DFT results

| Crystal | Symmetry | System | Functional | Donor ionization energy ΔE<sub>D</sub> from the conduction band edge [eV] | Energy of the defect's acceptor level (E<sub>VBM</sub> = 0) [eV] | Depth of the deepest CTL from the closest band edge [eV] | Photon energy ħω_max at the maximum of the defect emission band [eV] | Classical barrier for nonradiative carrier capture [eV] |
|---|---|---|---|---|---|---|---|---|
| O<sub>2</sub>Si | Ibam, no. 72 | point defect Fe<sub>Si</sub> | r2SCAN, against HSE06's band edges | 6.48 | 2.70 | 2.70 | 3.72 | 2.86 |